Simulation summary

Calculations on electrons in Y2SiO4(CO3) [P-1] with r2SCAN+SOC yield a maximum power factor divided by relaxation time at 300 K of 16 ×10¹⁰ W/(m K² s), a maximum power factor divided by relaxation time at 600 K of 18 ×10¹⁰ W/(m K² s) and a maximum power factor divided by relaxation time at 900 K of 19 ×10¹⁰ W/(m K² s).

Calculations on electrons in ZrZnBa2S5 [No. 36] with HSE06+SOC yield a maximum power factor divided by relaxation time at 300 K of 6.8 ×10¹⁰ W/(m K² s), a maximum power factor divided by relaxation time at 600 K of 14 ×10¹⁰ W/(m K² s) and a maximum power factor divided by relaxation time at 900 K of 21 ×10¹⁰ W/(m K² s).

With r2SCAN+SOC, we obtain for electrons in Sc2SiO5 [I41/amd] a maximum power factor divided by relaxation time at 300 K of 3.7 ×10¹⁰ W/(m K² s), a maximum power factor divided by relaxation time at 600 K of 10 ×10¹⁰ W/(m K² s) and a maximum power factor divided by relaxation time at 900 K of 18 ×10¹⁰ W/(m K² s).

Calculations on electrons in AuLaSrS3 [No. 63] with r2SCAN+SOC yield a largest ratio of power factor to scattering time at 600 K with a thermopower of at least 100 μV/K in magnitude of 15 ×10¹⁰ W/(m K² s).

With HSE06+SOC, we obtain for electrons in ReBa2LiN4 [No. 11] a maximum power factor divided by relaxation time at 300 K of 5.2 ×10¹⁰ W/(m K² s), a maximum power factor divided by relaxation time at 600 K of 13 ×10¹⁰ W/(m K² s) and a maximum power factor divided by relaxation time at 900 K of 22 ×10¹⁰ W/(m K² s).

Calculations on electrons in MnAlSi [I4mm] with HSE06+SOC yield a largest ratio of power factor to scattering time at 300 K with a thermopower of at least 100 μV/K in magnitude of 25 ×10¹⁰ W/(m K² s).

Calculations on electrons in Ni4Ti2ZrSb4 [No. 121] with HSE06+SOC yield a maximum power factor divided by relaxation time at 300 K of 11 ×10¹⁰ W/(m K² s), a maximum power factor divided by relaxation time at 600 K of 31 ×10¹⁰ W/(m K² s) and a maximum power factor divided by relaxation time at 900 K of 56 ×10¹⁰ W/(m K² s).

With HSE06+SOC, we obtain for holes in BiMg3N [No. 221] a largest ratio of power factor to scattering time at 600 K with a thermopower of at least 100 μV/K in magnitude of 12 ×10¹⁰ W/(m K² s) and a largest ratio of power factor to scattering time at 900 K with a thermopower of at least 100 μV/K in magnitude of 23 ×10¹⁰ W/(m K² s).

With HSE06+SOC, we obtain for holes in antifluorite rubidium telluride (remark: The holes are so heavy that they may hop rather than move in bands, which the calculation assumes) a maximum power factor divided by relaxation time at 300 K of 9.2 ×10¹⁰ W/(m K² s), a maximum power factor divided by relaxation time at 600 K of 7.3 ×10¹⁰ W/(m K² s) and a maximum power factor divided by relaxation time at 900 K of 5.8 ×10¹⁰ W/(m K² s).

Calculations on electrons in CuInSnS4 [Imma] with HSE06+SOC yield a maximum power factor divided by relaxation time at 300 K of 5.2 ×10¹⁰ W/(m K² s), a maximum power factor divided by relaxation time at 600 K of 14 ×10¹⁰ W/(m K² s) and a maximum power factor divided by relaxation time at 900 K of 26 ×10¹⁰ W/(m K² s).

Calculations on holes in Sc3RbF10 [No. 51] with HSE06+SOC yield a maximum power factor divided by relaxation time at 300 K of 16 ×10¹⁰ W/(m K² s), a maximum power factor divided by relaxation time at 600 K of 18 ×10¹⁰ W/(m K² s) and a maximum power factor divided by relaxation time at 900 K of 17 ×10¹⁰ W/(m K² s).

With r2SCAN+SOC, we obtain for holes in Sn4TeSe2S [No. 10] (remark: The undoped crystal's own electrons and holes change the coefficient by 10 μV/K or more up to 10¹⁹ per cm³ at 300 K, up to 10²⁰ at 600 K and up to 10²⁰ at 900 K, and the second set's often at heavier doping and lower temperature too. Those values, of which some even have their sign reversed, hang on the overlap, and on giving electrons and holes the same relaxation time. r2SCAN can close a real gap. HSE06 gives these bands no gap) a largest ratio of power factor to scattering time at 600 K with a thermopower of at least 100 μV/K in magnitude of 86 ×10¹⁰ W/(m K² s).